Computed values

Crystal & Space group & Method & Result \\
\hline
Al$_6$AgAu & P4/mmm & EAM (force field) & volume of the conventional unit cell (8 atoms) 134.2 Å³ \\
Hf$_3$SnO$_8$ & Pmm2 & PET-MAD-S 1.6 (machine-learned potential) & volume of the conventional unit cell (12 atoms) 134.9 Å³; volume per atom 11.24 Å³ \\
zinc-blende AlP & F$\bar{4}$3m & AM05 & volume of the conventional unit cell 165.8 Å³; number of formula units Z 4 \\
MgCrB$_{14}$ & Imma & r2SCAN meta-GGA & volume of the conventional unit cell (64 atoms) 494.7 Å³ \\
TiV$_5$C$_6$ & C2/m & r2SCAN meta-GGA & volume of the conventional unit cell (Z = 2) 217.9 Å³ \\
NaNbO3 & R3c & r2SCAN meta-GGA & volume of the conventional unit cell (hexagonal axes, 30 atoms) 359.1 Å³ \\
LaAgCdP$_2$ & P3m1 & HSE06 hybrid DFT & volume of the conventional unit cell (5 atoms) 112.5 Å³ \\
ScHfSb & I4/mmm & r2SCAN meta-GGA & volume of the conventional unit cell (Z = 4) 272.4 Å³ \\
HgAuCu4Sb2S8 & Amm2 & PET-OMat-S (machine-learned potential) & volume of the conventional unit cell 697.3 Å³; number of formula units Z 2 \\
ZrIr$_2$Au & P4/mmm & PET-OMAD-S (machine-learned potential) & volume of the conventional unit cell 63.29 Å³; number of atoms in the cell 4; volume per atom 15.82 Å³ \\
RbBa2IO6 & Fm-3m & r2SCAN meta-GGA & volume of the conventional unit cell (40 atoms) 682.4 Å³ \\
LiMgPO$_4$ & I$\bar{4}$ & r2SCAN meta-GGA & volume of the conventional unit cell 167.7 Å³; number of formula units Z 2 \\
3R-CuGaO$_2$ & - & r2SCAN meta-GGA & volume of the conventional unit cell (hexagonal axes, Z = 3) 130.7 Å³; volume per atom 10.89 Å³ \\
Cu3Ta13 & Amm2 & r2SCAN meta-GGA & volume of the conventional unit cell (32 atoms) 543.8 Å³ \\
CoPS & Pmn2$_1$ & WC & volume of the conventional unit cell 79.16 Å³; number of atoms in the cell 6 \\
Al$_2$NP & P$\bar{6}$m2 & rev-vdW-DF2 & volume of the conventional unit cell (Z = 1) 81.19 Å³ \\
Ca$_3$Pa$_2$MgAs$_6$ & C2/m & r2SCAN+rVV10 & volume of the conventional unit cell 600.7 Å³; number of atoms in the cell 24 \\
body-centered cubic Ta & - & DFT (PBE) & volume of the conventional unit cell 36.54 Å³; number of atoms in the cell 2 \\
W$_2$IrNi & Pmmm & r2SCAN+rVV10 & volume of the conventional unit cell (Z = 1) 55.85 Å³ \\
B2 HfRu & - & MACE-MPA-0 (machine-learned potential) & volume of the conventional unit cell (Z = 1) 34.14 Å³ \\
Li$_2$CdGeS$_2$Te$_2$ & Fmm2 & DFT (PBEsol) & volume of the conventional unit cell (Z = 4) 801.5 Å³ \\
ScYSi$_2$O$_7$ & C2 & DFT (PBE) & volume of the conventional unit cell 273.9 Å³; number of formula units Z 2; volume per atom 12.45 Å³ \\
Y$_2$Ru$_2$In$_3$ & C2/m & r2SCAN meta-GGA & volume of the conventional unit cell 301.7 Å³; number of atoms in the cell 14 \\
V$_4$Pd$_3$ & P6/mmm & DFT (PBEsol) & volume of the conventional unit cell 98.56 Å³; number of atoms in the cell 7 \\
LaNbC2 & R-3m & LDA+U & volume of the conventional unit cell (hexagonal axes) 168.0 Å³; number of atoms in the cell 12 \\
Ti$_3$IrAgIn$_3$ & P$\bar{6}$ & r2SCAN meta-GGA & volume of the conventional unit cell 147.8 Å³; number of atoms in the cell 8 \\
hexagonal GaP & - & PW91 & volume of the conventional unit cell 84.93 Å³; number of formula units Z 2 \\
CaO$_3$ & Aea2 & r2SCAN meta-GGA & volume of the conventional unit cell (16 atoms) 194.2 Å³ \\
LuCuO2 & R-3m & r2SCAN+rVV10 & volume of the conventional unit cell (hexagonal axes, 12 atoms) 171.9 Å³ \\
CaTc$_2$O$_8$ & P$\bar{3}$m1 & r2SCAN+D3(BJ) & volume of the conventional unit cell 170.4 Å³; number of formula units Z 1; volume per atom 15.49 Å³ \\
HgZn$_2$Se$_3$ & Cc & PET-OMat-S (machine-learned potential) & volume of the conventional unit cell (Z = 4) 618.7 Å³; volume per atom 25.78 Å³ \\
NbPt$_2$Se$_6$ & C2/m & vdW-DF-cx & volume of the conventional unit cell (18 atoms) 392.3 Å³ \\